Calculated properties

## AgIrCa₂C in P4/mmm
r2SCAN results
density of states within about 0.2 eV of the Fermi energy: 0.335 states/eV per atom

## monoclinic Ga₂O₃, B-for-Ga substitution (BGa), site 4i at 0.09 0 0.29
HSE06 results
ZPL energy for electron capture by the +1 charge state: 3.43 eV